We ran rVV10 on NiS6F2 (C2/m) (remark: not the ground state) and found that its formation energy is -0.56 eV per atom.
We ran DFT-PBEsol on Ag2MgGeSe4 (Ama2) (remark: doubtful: it relaxed to a cell whose proportions differ from the given one's by over 8%) and found that its formation energy is -0.32 eV per atom.
When SnIn2BaO6 (R-3) is calculated with DFT-r2SCAN, the formation energy is -2.12 eV per atom.
We ran SevenNet-0 (machine-learned potential) on Sn2Ta3Zr (Fmm2) and found that its formation energy is 0.06 eV per atom.
When AuCs5O2S (P4/mmm) is calculated with DFT-r2SCAN, the formation energy is -1.16 eV per atom.
We ran r2SCAN+U on Mg13Cd3Zn2Ni3O21 (Cm) and found that its formation energy is -2.38 eV per atom.
When Mn7SmO12 (Im-3) is calculated with DFT-r2SCAN, the formation energy is -2.31 eV per atom.
We ran r2SCAN+rVV10 on C16H38Cl2CuN6O8 (P-1) and found that its formation energy is -0.18 eV per atom.
We ran DFT-r2SCAN on InZnCu4 (F-43m) and found that its formation energy is 0.00 eV per atom.
We ran MACE-MPA-0 (machine-learned potential) on Hg4BeS4Se (R3m) and found that its formation energy is -0.22 eV per atom.
We ran DFT-r2SCAN on Zr2VGe2 (P4/mbm) and found that its formation energy is -0.75 eV per atom.
We ran DFT-r2SCAN on Sr6Pd3Au (P21/m) and found that its formation energy is -0.52 eV per atom.